Calculated properties

Formula	Space group	Method	Result
Ba₃Bi₄O₁₂Rb	Im-3m, no. 229	DFT (r2SCAN)	intermediate principal plasma energy normalized to the largest 1; imaginary part of the interband dielectric function averaged over 800–2500 nm 1.1; average C_abs/V of a small sphere in water (λ = 700–1350 nm) 42.2 μm² per μm³; average C_abs/V of a small sphere in water (λ = 400–700 nm) 7.9 μm² per μm³
Bi₄Na₃Sb	P4/mmm, no. 123	r2SCAN+rVV10	intermediate principal plasma energy normalized to the largest 1